Simulation summary

DFT-r2SCAN predicts that Au3In in which aluminum replaces 3 of 6 indium atoms (remark: it fails the test of stability) has a relative volume of formation of -2.35 %, an enthalpy of formation from the elements of -0.177 eV/atom and a ΔE vs. competing phases of 0.025 eV/atom.

DFT-r2SCAN gives Pd5In3 in which aluminum replaces 6 of 12 indium atoms a relative volume of formation of -9.98 %, an enthalpy of formation from the elements of -0.721 eV/atom and a ΔE vs. competing phases of 0.0045 eV/atom.

DFT-r2SCAN gives AuSn4 with copper occupying 2 out of 4 gold sites and zinc occupying 5 out of 16 tin sites (remark: it fails the test of stability) a relative volume of formation of 4.34 %, an enthalpy of formation from the elements of -0.0180 eV/atom and a ΔE vs. competing phases of 0.072 eV/atom.

DFT-r2SCAN predicts that Cu3Sn with Pt on 6 of 30 Cu sites and Zn on 2 of 10 Sn sites (remark: it fails the test of stability) has a relative volume of formation of -7.85 %, an enthalpy of formation from the elements of -0.141 eV/atom and a ΔE vs. competing phases of 0.084 eV/atom.

DFT-r2SCAN predicts that Ni3Sn4 with platinum occupying 1 out of 9 nickel sites and indium occupying 5 out of 12 tin sites has a relative volume of formation of -10.4 %, an enthalpy of formation from the elements of -0.265 eV/atom and a ΔE vs. competing phases of 0.034 eV/atom.

DFT-r2SCAN gives CuAl in which gallium replaces 5 of 10 aluminum atoms a relative volume of formation of -5.06 %, an enthalpy of formation from the elements of -0.171 eV/atom and a ΔE vs. competing phases of 0.0046 eV/atom.

DFT-r2SCAN predicts that CuSn in which indium replaces 1 of 10 tin atoms has a relative volume of formation of -4.69 %, an enthalpy of formation from the elements of -0.0516 eV/atom and a ΔE vs. competing phases of -0.0023 eV/atom.

DFT-r2SCAN gives Ni3In7 with Pd on 2 of 6 Ni sites and Zn on 6 of 14 In sites (remark: it fails the test of stability) a relative volume of formation of -3.83 %, an enthalpy of formation from the elements of -0.1695 eV/atom and a ΔE vs. competing phases of 0.1194 eV/atom.

DFT-r2SCAN predicts that AgIn2 with Al on 2 of 16 In sites has a relative volume of formation of -2.78 %, an enthalpy of formation from the elements of -0.0118 eV/atom and a ΔE vs. competing phases of 0.029 eV/atom.

DFT-r2SCAN gives Cu3Sn with iron occupying 6 out of 30 copper sites and bismuth occupying 2 out of 10 tin sites (remark: it fails the test of stability) a relative volume of formation of -9.52 %, an enthalpy of formation from the elements of 0.0597 eV/atom and a ΔE vs. competing phases of 0.081 eV/atom.

DFT-r2SCAN predicts that Ni3In7 with iron occupying 1 out of 6 nickel sites and lead occupying 4 out of 14 indium sites (remark: it fails the test of stability) has a relative volume of formation of -8.39 %, an enthalpy of formation from the elements of -0.0297 eV/atom and a ΔE vs. competing phases of 0.11 eV/atom.

DFT-r2SCAN gives Cu10Sb3 in which palladium replaces 8 of 20 copper atoms a relative volume of formation of -12.4 %, an enthalpy of formation from the elements of -0.166 eV/atom and a ΔE vs. competing phases of 0.073 eV/atom.

DFT-r2SCAN predicts that AuPb2 in which aluminum replaces 2 of 16 lead atoms (remark: it fails the test of stability) has a relative volume of formation of -0.27 %, an enthalpy of formation from the elements of -0.0711 eV/atom and a ΔE vs. competing phases of 0.0607 eV/atom.

DFT-r2SCAN gives NiSb3 with Ga on 10 of 24 Sb sites (remark: it fails the test of stability) a relative volume of formation of -1.11 %, an enthalpy of formation from the elements of -0.1279 eV/atom and a ΔE vs. competing phases of 0.1419 eV/atom.

DFT-r2SCAN predicts that Au5Zn8 with Ga on 3 of 16 Zn sites (remark: it fails the test of stability) has a relative volume of formation of -1.26 %, an enthalpy of formation from the elements of -0.1575 eV/atom and a ΔE vs. competing phases of 0.0495 eV/atom.

DFT-r2SCAN predicts that Ni3Ga7 with Fe on 2 of 6 Ni sites and Sb on 7 of 14 Ga sites (remark: it fails the test of stability) has a relative volume of formation of -14.5 %, an enthalpy of formation from the elements of 0.00901 eV/atom and a ΔE vs. competing phases of 0.27 eV/atom.

DFT-r2SCAN predicts that Cu3Sn in which aluminum replaces 2 of 10 tin atoms has a relative volume of formation of -8.33 %, an enthalpy of formation from the elements of -0.0382 eV/atom and a ΔE vs. competing phases of 0.023 eV/atom.

DFT-r2SCAN predicts that Cu6Sn5 with Ni on 6 of 12 Cu sites and Zn on 2 of 10 Sn sites has a relative volume of formation of -6.61 %, an enthalpy of formation from the elements of -0.154 eV/atom and a ΔE vs. competing phases of 0.024 eV/atom.

DFT-r2SCAN predicts that NiAl in which zinc replaces 1 of 10 nickel atoms has a relative volume of formation of -10.72 %, an enthalpy of formation from the elements of -0.6057 eV/atom and a ΔE vs. competing phases of 0.0313 eV/atom.

DFT-r2SCAN predicts that NiAl3 with iron occupying 2 out of 8 nickel sites and gallium occupying 2 out of 24 aluminum sites has a relative volume of formation of -3.44 %, an enthalpy of formation from the elements of -0.3329 eV/atom and a ΔE vs. competing phases of 0.0252 eV/atom.

DFT-r2SCAN gives CoBi3 in which indium replaces 2 of 24 bismuth atoms a relative volume of formation of -11.0 %, an enthalpy of formation from the elements of 0.144 eV/atom and a ΔE vs. competing phases of 0.15 eV/atom.

DFT-r2SCAN predicts that Ag3In in which zinc replaces 2 of 5 indium atoms has a relative volume of formation of -4.02 %, an enthalpy of formation from the elements of -0.0262 eV/atom and a ΔE vs. competing phases of 0.0074 eV/atom.

DFT-r2SCAN predicts that CuZn with Pb on 1 of 10 Zn sites (remark: it fails the test of stability) has a relative volume of formation of -4.62 %, an enthalpy of formation from the elements of -0.0255 eV/atom and a ΔE vs. competing phases of 0.072 eV/atom.

DFT-r2SCAN predicts that AuSn4 in which antimony replaces 2 of 16 tin atoms has a relative volume of formation of 1.02 %, an enthalpy of formation from the elements of -0.0587 eV/atom and a ΔE vs. competing phases of 0.052 eV/atom.